MS-PBEl run on SrRhSn intermetallic in P4/nmm, (100) slab, 6.7 Å film (remark: doubtful: it includes the strain energy of another functional's geometry) finished: surface energy per unit area = 0.7 J/m^2
r²SCAN+rVV10 run on ice XI (H2O) finished: energy separation between the two highest valence bands = 0.00 eV
DFT (r2SCAN) run on Na2Pt3Ga intermetallic in R-3m finished: electron occupation of the 5d subshell per platinum atom = 9.1, Pt 5d-band center vs. E_F (occupied states) = -2.86 eV, electron occupation of the 4s subshell per gallium atom = 1.3, Ga 4s-band center vs. E_F (occupied states) = -6.93 eV, electron occupation of the 4p subshell per gallium atom = 2.3, Ga 4p-band center vs. E_F (occupied states) = -3.60 eV
DFT (r2SCAN) run on cobalt silicide (CoSi64) in R-3m finished: magnetic moment per atom = 0.0 μB/atom
r²SCAN+U+rVV10 run on Cl2Cu3O6Se2 in C2/m finished: first-neighbor distance r(Se–O) = 1.67 Å, first-neighbor distance r(Cu–O) = 1.92 Å, first-neighbor distance r(Cu–Cl) = 2.24 Å
r²SCAN+rVV10 run on BaAgZnBi2 intermetallic in I-4m2 finished: g(E_F) = 0.35 per eV per atom
v2-sregTM run on CoRh2Al2 intermetallic in I4/mmm finished: calculated band gap = 0.0 eV
r²SCAN+rVV10 run on Br5Cl2Cs3Pu2 in I4/mmm finished: Pu-site μ_spin magnitude (incl. SOC) = 5.14 Bohr magnetons